We ran r2SCAN+U on NaCr3O8 in C2/m and found that its volume of the unit cell (Z = 2) is 314.4 Å³.

We ran DFT-PBEsol on A15 V3Ge in Pm-3n and found that its unit-cell volume is 104.2 Å³ and its number of atoms in the cell is 8.